We ran r²SCAN+rVV10 on Na5Br4Cl (Immm) and found that its field gradient Vzz (Cl) is 0.75 ×10²¹ V/m², its field gradient's asymmetry (Cl) is 0.77, its quadrupole coupling size (Cl) is 1.49 MHz and its highest NQR line (Cl) is 0.817 MHz. When the (10-10) surface of CeAgPb (P63mc) (8.4 Å film) is calculated with PBEsol, the surface energy is 1.18 J/m². We ran HSE06 on CoAg (P4/nmm) (on the lattice of CoPt) and found that its density of states within about 0.2 eV of the Fermi level is 0.388 states/eV per atom, its spin polarisation near the Fermi level is -50.64 % and its largest spin moment on one atom is 2.094 μB. When ordered Hf0.5Ti0.5Nb3 (Cmmm) is calculated with r²SCAN, the spin polarisation at Fermi level is 9 %. When the Lu(0001)/CaZn2As2(0001) interface is calculated with r²SCAN+rVV10 with HSE06 band edges (remark: this method failed a lab check: a barrier's change between two metals on one substrate), the electron barrier is 0.86 eV and the hole barrier is 0.36 eV. We ran r²SCAN on Ca4Bi2O9 (P-3c1) and found that its elastic constant (C11) is 195 GPa, its elastic constant (C12) is 96.9 GPa, its elastic constant (C13) is 67.7 GPa, its elastic constant (C33) is 154 GPa, its elastic constant (C44) is 50.6 GPa and its elastic constant (C14) is 5.0 GPa. We ran r²SCAN+rVV10 on an InBr(010)/SnF4(001) stack and found that its work of separation is 0.263 J/m², its shortest distance across is 2.64 Å and its interface dipole is -2.46 eV. We ran r²SCAN on BaCaAg3 (Cmcm) and found that its elastic constant (C11) is 40.3 GPa, its elastic constant (C12) is 26.3 GPa, its elastic constant (C13) is 27.7 GPa, its elastic constant (C22) is 66.3 GPa, its elastic constant (C23) is 35.9 GPa and its elastic constant (C33) is 63.2 GPa. When SrOs2O6 (P-31m) (+1.5% biaxial strain in the (0001) plane) is calculated with HSE06, the volume is 14.0 Å³ per atom. We ran a learned potential, Reuss's bound at 300 K, on a structure that the potential relaxed and DFT didn't on Ti2NbB4 (Imm2) and found that its Reuss bulk modulus at 300 K by a learned potential is 243.2 GPa. We ran r²SCAN0 on RbAgS (P4/nmm) and found that its volume is 25.5 Å³ per atom. When La2Zn2GeIn (Amm2) is calculated with MACE-MPA-0 (machine-learned potential) (remark: doubtful: it relaxed to a cell whose proportions differ from the given one's by over 8%), the highest zone-centre vibration of the computed cell is 199.7 cm⁻¹. We ran r²SCAN+rVV10 with HSE06 band edges on tellurium on the bismuth site (Te_Bi) in tetradymite-type Bi2TeSe2 (in the growth that favours it most) and found that its formation energy with Fermi level in mid gap is 0.56 eV. We ran MS0 on the (001) YIr4Ga6 surface (I-42m) (13.8 Å film) and found that its work function is 4.58 eV. We ran r²SCAN on Hf2Ni3Al5 (Cmc21) and found that its states at the Fermi level is 0.37 per eV per atom. We ran r²SCAN on Zr5Ru4Cu (P4/mmm) and found that its mean Bader charge (Zr) is 1.51 e, its mean Bader charge (Ru) is -1.58 e and its mean Bader charge (Cu) is -1.20 e. We ran r²SCAN on the (10-10) BaGa(BO3)F2 surface (P6_3/m) (top layer half a layer of Ba, then O, from the bulk band edges) and found that its surface electron affinity is 0.41 eV. We ran PET-MAD-S 1.6 (machine-learned potential) on Hf5Au (Cmmm) (remark: doubtful: it relaxed to a cell whose proportions differ from the given one's by over 8%; without LO-TO splitting) and found that its top optical phonon is 155 cm⁻¹. We ran r²SCAN on EuCo2Ga8 (Pbam) and found that its states at the Fermi level is 0.21 per eV per atom. We ran r²SCAN on In6O8(O2) (R-3) and found that its volume is 12.9 Å³ per atom. When AlZr6N4 (Cmcm) is calculated with r²SCAN, the states at the Fermi level is 0.37 per eV per atom. When IrRhZnGa (F-43m) (-3% biaxial strain in the (110) plane) is calculated with MACE-MPA-0 (machine-learned potential) (remark: without LO-TO splitting), the top optical phonon is 244 cm⁻¹. When holes in K2PdP2 (Cmcm) is calculated with r²SCAN + spin-orbit coupling (remark: The undoped crystal's own electrons and holes change the coefficient by 10 μV/K or more up to 10¹⁸ per cm³ at 900 K, and the second set's often at heavier doping and lower temperature too. Those values hang on the gap, and on giving electrons and holes the same relaxation time. r2SCAN usually makes a gap too narrow. HSE06 gives these bands a gap of 1.77 eV), the Seebeck coefficient at 600 K (doping 1e+18 per cm³) is 692 μV/K, the Seebeck coefficient at 600 K (doping 1e+19 per cm³) is 494 μV/K, the Seebeck coefficient at 600 K (doping 1e+20 per cm³) is 294 μV/K and the Seebeck coefficient at 600 K (doping 1e+21 per cm³) is 85 μV/K. When LaBiMgSiO6 (R3) is calculated with r²SCAN, the density is 7.41 g/cm³, the energy above competing phases is 88 meV/atom and the cohesive energy is 5.72 eV/atom. When Ba on K's site in K2GeF6 (P-3m1) (in the growth that favours it most) is calculated with r²SCAN with HSE06 band edges, the formation energy with Fermi level in mid gap is -0.91 eV. When Ti6P2O (C2/m) is calculated with HISS, the calculated band gap is 0.00 eV. When InP4N7 (Pmn21) is calculated with r²SCAN, the electron density of states mass is 1.1 m_e, the effective density of conduction states at 300 K is 2.9e+19 per cm³, the distance to the next conduction band is 0.20 eV, the hole mass is 1.8 m_e, the hole density of states mass is 4.4 m_e and the effective density of valence states at 300 K is 2.3e+20 per cm³. When hole-type charge carriers in Cu2CdGeTe3Se (Cm) is calculated with r²SCAN + spin-orbit coupling (remark: The undoped crystal's own electrons and holes change the coefficient by 10 μV/K or more up to 10¹⁹ per cm³ at 300 K, up to 10²⁰ at 600 K and up to 10²⁰ at 900 K, and the second set's often at heavier doping and lower temperature too. Those values, of which some even have their sign reversed, hang on the gap, and on giving electrons and holes the same relaxation time. r2SCAN usually makes a gap too narrow. HSE06 gives these bands a gap of 0.52 eV), the highest power factor over relaxation time (300 K) is 5.5 ×10¹⁰ W/(m K² s), the highest power factor over relaxation time (600 K) is 22 ×10¹⁰ W/(m K² s) and the highest power factor over relaxation time (900 K) is 43 ×10¹⁰ W/(m K² s). We ran r²SCAN+rVV10 on Ba2RhCuSb2 (P-6m2) and found that its resistivity times mean free path along worst axis is 764 ×10⁻¹⁶ Ω m². We ran r²SCAN with HSE06 band edges on O vacancy in Ba2Ga6O11 (Pnnm) (site 8h at 0.18 0.55 0.16) (remark: further charges may be stable) and found that its transition level above valence band (+2/0) is 2.77 eV and its transition level below conduction band (+2/0) is 1.77 eV. We ran r²SCAN+U on MgBeTi2V2O8 (C222_1) (gap: HSE06, wavelength: 589, thickness: 30) and found that its calculated Kane energy of the transition across the least direct gap is 0.02 eV. When a substitutional gadolinium impurity at the nickel site (Gd_Ni) in CdI2-type NiO2 is calculated with r²SCAN+rVV10 with HSE06 band edges, the emission width at 300 K (hole capture at charge -1) is 0.21 eV.